DFT results

ScNi4Cd (F-43m), substitutional Fe on the Ni site (Fe_Ni), site fraction 1/16 by DFT-r2SCAN -> lattice constant a 6.842 Å, mean distance from the doped site to its 6 nearest neighbours 2.387 Å, change in volume per atom 1.016 %